Calculated properties

DFT (PBEsol) run on MoAl2Sr3O9 (space group P-3m1, No. 164) finished: ΔEf = -2.90 eV per atom
r2SCAN meta-GGA run on Ni6YSi6 (space group P-4b2, No. 117) finished: elastic constant C11 = 296 GPa, elastic constant C12 = 131 GPa, elastic constant C13 = 123 GPa, elastic constant C33 = 303 GPa, elastic constant C44 = 87.9 GPa, elastic constant C66 = 90.4 GPa
r2SCAN meta-GGA run on Ti2PdAu2 (space group Cmcm) finished: magnetic moment = 0.00 μB/atom
r2SCAN meta-GGA run on ThB2C (space group R-3m, No. 166) finished: wavelength at the reflectance minimum = 740 nm, reflectance at the dip = 43 %